## CoNi3 (space group P63/mmc, no. 194)
DFT-PBEsol results
magnetic moment per formula unit: 3.70 μB

## FeO6Sr2Zn (space group Fm-3m, no. 225)
r²SCAN+U results
total magnetic moment: 4.0 μB per formula unit

## CsLuO2 (space group P63/mmc, no. 194)
DFT-r2SCAN results
net moment: 0.00 μB/formula unit

## BiRuTcO6 (space group P-31c)
DFT-r2SCAN results
total spin moment: 0.00 μB per formula unit